Q: What does r2SCAN with the coupling to phonons give for Nd3B2N3 (Cmmm)?
A: The γ (r2SCAN) is 7.57 mJ/(mol K²).

Task: estimate the r2SCAN with the coupling to phonons result for Sc2Zn3Ga3 (Pmmm).
Answer: γ (r2SCAN) 9.80 mJ/(mol K²)

Q: What does r2SCAN with the coupling to phonons give for La2SnSe (P4/mmm)?
A: The γ (r2SCAN) is 2.05 mJ/(mol K²).

Q: What does r2SCAN with the coupling to phonons give for ScCu2 (I4/mmm)?
A: The γ (r2SCAN) is 3.23 mJ/(mol K²).

Q: What does r2SCAN with the coupling to phonons give for Co2Be9B (R3m)?
A: The γ (r2SCAN) is 6.50 mJ/(mol K²).

Task: estimate the r2SCAN with the coupling to phonons result for La3ZnO (Imma).
Answer: γ (r2SCAN) 12.82 mJ/(mol K²)